DFT results

## Cu$_2$GeSeS$_2$ (Imm2)
DFT-r2SCAN results
K$_0$: 76 GPa